1. Co2 Ni15 Sc2 (space group No. 166): r2SCAN meta-GGA absolute value of the nuclear quadrupole coupling constant of cobalt 6.38 MHz, frequency of the uppermost Co NQR line 1.37 MHz
2. Mo3 S4 Se4 W1 (space group No. 156): r²SCAN+rVV10 Vzz(W) -19.0 ×10²¹ V/m², electric field gradient asymmetry η at the tungsten nucleus 0.00